In3Ga4P4As3 (space group R3m) (-3% biaxial strain in the (0001) plane) was studied in HSE06 (remark: doubtful: the cell may not be fully relaxed), where its calculated direct band gap equals 0.982 eV.
Within HSE06, chalcopyrite cadmium silicon diarsenide is found to have a calculated direct band gap of 1.443 eV. Experimentally, it has a band gap of 1.55 eV (chalcopyrite, at Γ).